DFT results

crystal, space group, functional, result
cubic ZrIrSn, #216, r²SCAN, mean Bader basin volume (Zr) 14.7 Å³; mean Bader basin volume (Ir) 27.1 Å³; mean Bader basin volume (Sn) 22.6 Å³
orthorhombic ScMg2Sn2, #63, r²SCAN, formation energy -0.32 eV/atom